Simulation summary

rock-salt strontium monotelluride in Fm-3m was studied in SevenNet-0 (machine-learned potential), where its unit cell volume (Z = 4) equals 304.5 Å³ and its volume per atom equals 38.07 Å³.